First-principles data

Formula; Symmetry; experiment; Functional; Result
CuSO4; C2/c; CuSO4 (chalcocyanite, Pnma): density 3.89 g/cm³ (calculated from the cell, X-ray cell); r²SCAN+U; "density 3.91 g/cm³; energy above competing phases -61 meV/atom"
Zr2Sb2S7; Imm2; -; r²SCAN+rVV10; "field gradient Vzz (Sb) -21.7 ×10²¹ V/m²; field gradient's asymmetry (Sb) 0.48; quadrupole coupling size (Sb) 285 MHz; highest NQR line (Sb) 82.2 MHz"